First-principles data

PBEsol+D3(BJ) predicts that HfBaSb$_2$O$_8$ (space group No. 164) has a cell volume of 207.4 Å³ and a number of formula units Z of 1. r²SCAN+rVV10 predicts that FeErB (space group No. 129) has a cell volume of 90.42 Å³ and a number of atoms in the cell of 6. r²SCAN+rVV10 predicts that Cs$_2$SBr$_6$ (space group No. 225) has a unit cell volume of 1184 Å³, a number of atoms in the cell of 36 and a volume per atom of 32.88 Å³. LDA predicts that Y2PdAg (space group P4/mmm) has a conventional cell volume of 84.32 Å³, a number of formula units Z of 1 and a volume per atom of 21.08 Å³. PBEsol gives Pd$_2$Ta (space group No. 71) a volume of the unit cell (Z = 2) of 91.63 Å³. PBE predicts that wurtzite InN (space group P63mc) has a unit cell volume (Z = 2) of 65.24 Å³. r²SCAN+rVV10 gives Mg$_5$SrAs$_4$ (space group No. 10) a cell volume V of 482.8 Å³ and a number of formula units Z of 2. r2SCAN gives LiNa$_2$PO$_4$ (space group No. 33) a volume of the unit cell of 381.4 Å³ and a number of atoms in the cell of 32. PBE predicts that K2PdCl6 (space group Fm-3m) has a unit-cell volume of 986.7 Å³ and a number of formula units Z of 4. HISS gives TaVO$_4$ (space group No. 22) (remark: not the ground state) a unit cell volume (24 atoms) of 289.1 Å³. r²SCAN+U gives Cu$_3$Cs$_4$F$_{10}$ (space group No. 12) a cell volume of 619.8 Å³ and a number of formula units Z of 2. r2SCAN predicts that HfGdB$_8$ (space group No. 65) has a conventional cell volume (40 atoms) of 388.4 Å³ and a volume per atom of 9.710 Å³. PBE gives orthorhombic MnCaO$_3$ a unit cell volume of 210.0 Å³ and a number of formula units Z of 4. PBEsol gives Ba3In2O6 (space group I4/mmm) a cell volume (22 atoms) of 381.0 Å³. r²SCAN+U gives AlFe$_3$O$_6$ (space group No. 146) a volume of the unit cell (hexagonal axes) of 292.2 Å³ and a number of atoms in the cell of 30. PBEsol+U predicts that SnZnCSe (space group No. 24) has a volume of the conventional unit cell of 300.3 Å³ and a number of atoms in the cell of 16. PBEsol predicts that MnSrCs$_2$Br$_6$ (space group No. 225) has a volume of the conventional unit cell of 1393 Å³ and a number of atoms in the cell of 40. PET-OMat-S (machine-learned potential) predicts that PdCuIr$_2$ (space group No. 22) has a cell volume of 224.7 Å³ and a number of atoms in the cell of 16. PET-MAD-S 1.6 (machine-learned potential) gives MgCu2SiSSe3 (space group Cm) a volume of the unit cell (16 atoms) of 336.9 Å³ and a volume per atom of 21.06 Å³. PET-OMat-S (machine-learned potential) gives In2AlGaN4 (space group Pm) a volume of the unit cell of 107.4 Å³ and a number of formula units Z of 1. rigid-ion Morse (force field) gives alpha-PbO2-type GeO$_2$ a conventional cell volume of 112.2 Å³, a number of formula units Z of 4 and a volume per atom of 9.348 Å³. CHGNet 0.3.0+D3(BJ) (machine-learned potential) gives ZnMgO$_2$ (space group No. 31) a cell volume of 96.12 Å³ and a number of formula units Z of 2. r2SCAN gives Sr2CoAuC (space group P4/mmm) a unit cell volume (5 atoms) of 108.0 Å³. r²SCAN+D4 gives V$_2$O$_5$ (space group No. 9) a volume of the unit cell (28 atoms) of 365.1 Å³. r²SCAN+rVV10 gives CH3O4PZn (space group R-3) a unit cell volume (hexagonal axes) of 1676 Å³ and a number of formula units Z of 18. rev-vdW-DF2 gives Pb$_6$Te$_3$Se$_2$S (space group No. 25) a cell volume V (Z = 1) of 377.1 Å³. HSEsol gives AuRh$_2$Y$_3$ (space group No. 123) a cell volume V of 122.1 Å³, a number of formula units Z of 1 and a volume per atom of 20.35 Å³. PBEsol predicts that Ca4N2HBr (space group R-3m) has a cell volume (hexagonal axes) of 425.3 Å³ and a number of atoms in the cell of 24. PET-OMat-S (machine-learned potential) gives YBi (space group Pm-3m) a unit-cell volume (Z = 1) of 59.02 Å³. Stillinger-Weber (force field) gives wurtzite HgTe (space group No. 186) a conventional cell volume of 134.8 Å³ and a number of atoms in the cell of 4. HSE06 gives Zn2InAs2 (space group I4/mmm) a unit cell volume (Z = 2) of 216.9 Å³. SevenNet-0 (machine-learned potential) gives TaFe2 (space group Fd-3m) a unit cell volume (24 atoms) of 312.5 Å³ and a volume per atom of 13.02 Å³.